Within r2SCAN with HSE06 band edges, crystalline Be on amorphous ZrO2 with 7 O/nm² between them (remark: a learned potential made the glass; doubtful) is found to have a p-type Schottky barrier of 4.355 eV.